When Ce3 In1 Ni1 Pt2 Sn2 in Amm2 is calculated with r2SCAN meta-GGA, the ρλ along the worst axis is 83.8 ×10⁻¹⁶ Ω m².

When Ba2Sr3Zn4 in P21/c is calculated with r2SCAN meta-GGA, the ρλ along the worst axis is 47.2 ×10⁻¹⁶ Ω m².

We ran r2SCAN meta-GGA on B1 Ir2 Pd1 Sc1 in P4/mmm and found that its ρλ along the worst axis is 69.8 ×10⁻¹⁶ Ω m².

We ran r2SCAN meta-GGA on Ca2 Ni3 Zn1 in P63/mmc and found that its ρλ along the worst axis is 19.4 ×10⁻¹⁶ Ω m².

We ran r2SCAN meta-GGA on Cu2 In1 La1 Sn1 in P4/nmm and found that its ρλ along the worst axis is 21.6 ×10⁻¹⁶ Ω m².

We ran r2SCAN meta-GGA on Ba8Ag2AuN in P2/m and found that its ρλ along the worst axis is 57.4 ×10⁻¹⁶ Ω m² and its transport spin polarization P_t is -3 %.

When Ge3 Mn1 Y2 in Pmm2 is calculated with r2SCAN meta-GGA, the ρλ along the worst axis is 23.6 ×10⁻¹⁶ Ω m² and the transport spin polarization P_t is 25 %.

When Sc3Mo3Ru10B4 in Amm2 is calculated with r2SCAN meta-GGA, the ρλ along the worst axis is 49.0 ×10⁻¹⁶ Ω m².

When Ba4 Ca2 Sr3 in C2/m is calculated with r2SCAN meta-GGA, the ρλ along the worst axis is 84.9 ×10⁻¹⁶ Ω m² and the transport spin polarization P_t is 41 %.

When Fe5 Ga1 in Cmmm is calculated with r2SCAN meta-GGA, the ρλ along the worst axis is 13.1 ×10⁻¹⁶ Ω m² and the transport spin polarization P_t is 73 %.

We ran r2SCAN meta-GGA on Fe3 Ni1 in P4/mmm and found that its ρλ along the worst axis is 10.0 ×10⁻¹⁶ Ω m² and its transport spin polarization P_t is 76 %.

When La1 Pt2 Sr3 in C2/m is calculated with r2SCAN meta-GGA, the ρλ along the worst axis is 44.2 ×10⁻¹⁶ Ω m².

When Fe2 Pt3 Rh1 in Cmmm is calculated with r2SCAN meta-GGA, the ρλ along the worst axis is 14.3 ×10⁻¹⁶ Ω m² and the transport spin polarization P_t is 46 %.

When Ni2 Pt3 in R-3m is calculated with r2SCAN meta-GGA, the ρλ along the worst axis is 54.3 ×10⁻¹⁶ Ω m².

When Ba1 Ga2 Pt1 in Cmcm is calculated with r2SCAN meta-GGA, the ρλ along the worst axis is 27.4 ×10⁻¹⁶ Ω m².

When C2 Cs1 K2 O6 in C2/m is calculated with r2SCAN meta-GGA, the ρλ along the worst axis is 486 ×10⁻¹⁶ Ω m² and the transport spin polarization P_t is -100 %.

We ran r2SCAN meta-GGA on Mg3 Rh3 Sn1 in R-3m and found that its ρλ along the worst axis is 38.8 ×10⁻¹⁶ Ω m².

We ran r2SCAN meta-GGA on Y3Ag3Zn8 in Immm and found that its ρλ along the worst axis is 24.3 ×10⁻¹⁶ Ω m².

We ran r2SCAN meta-GGA on Cu7Ag in P4/mmm and found that its ρλ along the worst axis is 7.79 ×10⁻¹⁶ Ω m².

We ran r2SCAN meta-GGA on Ba2 O4 Pd1 in I4/mmm and found that its ρλ along the worst axis is 252 ×10⁻¹⁶ Ω m² and its transport spin polarization P_t is 18 %.

When Co1 Si2 Tb1 in Cmcm is calculated with r2SCAN meta-GGA, the ρλ along the worst axis is 34.8 ×10⁻¹⁶ Ω m².

When Al3 Mg3 Pt1 Sn2 in P-62m is calculated with r2SCAN meta-GGA, the ρλ along the worst axis is 43.0 ×10⁻¹⁶ Ω m².

We ran r2SCAN meta-GGA on Cu4PdS4 in I-42m and found that its ρλ along the worst axis is 35.2 ×10⁻¹⁶ Ω m².

We ran r2SCAN meta-GGA on Ag1 Ba4 Sn1 in C2/c and found that its ρλ along the worst axis is 160 ×10⁻¹⁶ Ω m².

We ran r2SCAN meta-GGA on Ir5 Mg3 Si2 in P4/mbm and found that its ρλ along the worst axis is 35.7 ×10⁻¹⁶ Ω m².

We ran r2SCAN meta-GGA on Co5 Fe1 in P-62m and found that its ρλ along the worst axis is 8.28 ×10⁻¹⁶ Ω m² and its transport spin polarization P_t is 68 %.

When Pt3 Zn1 in Cmmm is calculated with r2SCAN meta-GGA, the ρλ along the worst axis is 8.12 ×10⁻¹⁶ Ω m².

When Mg1 Pt6 W1 in P4/mmm is calculated with r2SCAN meta-GGA, the ρλ along the worst axis is 38.2 ×10⁻¹⁶ Ω m².

We ran r2SCAN meta-GGA on Ca2 La1 Mg5 in I4/mmm and found that its ρλ along the worst axis is 25.1 ×10⁻¹⁶ Ω m².

We ran r2SCAN meta-GGA on Al1 N4 Zr6 in Cmcm and found that its ρλ along the worst axis is 38.5 ×10⁻¹⁶ Ω m².

We ran r2SCAN meta-GGA on Sc6NiSe2 in P-62m and found that its ρλ along the worst axis is 45.8 ×10⁻¹⁶ Ω m² and its transport spin polarization P_t is 45 %.

We ran r2SCAN meta-GGA on PdAu2Zn2 in R-3m and found that its ρλ along the worst axis is 20.9 ×10⁻¹⁶ Ω m².